Calculated properties

At the r2SCAN meta-GGA level, tetragonal Pt₆AlSn (P4/mmm) shows a unit-cell volume of 124.1 Å³ and a number of formula units Z of 1. At the HSE06 hybrid DFT level, triclinic MgP₄O₈ (P1̄) shows a unit-cell volume (13 atoms) of 175.1 Å³ and a volume per atom of 13.47 Å³. At the r2SCAN+rVV10 level, trigonal chromium diselenide (CrSe₂) (P3̄m1) shows a unit-cell volume of 60.75 Å³ and a number of atoms in the cell of 3. According to GGA-PBE, monoclinic hafnium diselenide (HfSe₂) (P2₁/c) has a unit-cell volume of 283.3 Å³, a number of atoms in the cell of 12 and a volume per atom of 23.61 Å³. At the r2SCAN+rVV10 level, monoclinic MnSb₂Se₄ (C2/m) shows a unit-cell volume (Z = 4) of 731.4 Å³ and a volume per atom of 26.12 Å³. At the GGA-PBEsol level, YNbO4 (P2/c) shows a unit-cell volume (12 atoms) of 144.2 Å³. According to r2SCAN+rVV10, monoclinic Ac₄PoTe₅ (P2₁/c) has a unit-cell volume of 1516 Å³ and a number of atoms in the cell of 40. At the GGA-PBEsol level, ZrTiN (Pmn21) shows a unit-cell volume of 83.29 Å³, a number of formula units Z of 2 and a volume per atom of 13.88 Å³. According to MACE-MPA-0 (machine-learned potential), PdPt3Te7Se (P1) has a unit-cell volume (12 atoms) of 293.8 Å³. According to AM05, tetragonal Ga₃As₂Sb (I4̄m2) has a unit-cell volume of 296.3 Å³ and a number of formula units Z of 2. According to r2SCAN+U, orthorhombic CeV₂O₅ (Cmcm) has a unit-cell volume of 368.3 Å³ and a number of atoms in the cell of 32. According to GGA-PBEsol, monoclinic CoPd₃GeSi₃ (Pm) has a unit-cell volume of 112.3 Å³ and a number of formula units Z of 1. At the SevenNet-0 (machine-learned potential) level, cubic Ca₂HfZrO₆ (Fm3̄m) shows a unit-cell volume (40 atoms) of 564.9 Å³. At the r2SCAN meta-GGA level, monoclinic Sc₃Hf₂ZrN₆ (C2/m) shows a unit-cell volume (Z = 2) of 277.2 Å³ and a volume per atom of 11.55 Å³. At the r2SCANh level, AgMoO2(AsO4) (Pca21) shows a unit-cell volume of 987.1 Å³, a number of formula units Z of 8 and a volume per atom of 13.71 Å³. According to MACE-MPA-0 (machine-learned potential), cubic Nb₈Ta₃AlMo₄ (Pm3̄m) has a unit-cell volume of 277.4 Å³ and a number of formula units Z of 1.